DFT results

Calculations on an Al atom occupying a B lattice site in Cu2SrB2O6 (space group I4/mcm, No. 140) (on 1 of 8 sublattice sites) with DFT (PBEsol) (remark: not the ground state; doubtful: two programs disagree under PBEsol) yield a net spin moment of the cell of 8 μB.
Calculations on Ga3ZnTi2 (space group Cmmm, No. 65) with DFT (r2SCAN) yield a quadrupole coupling size (Zn) of 12.1 MHz and a highest NQR line (Zn) of 3.58 MHz.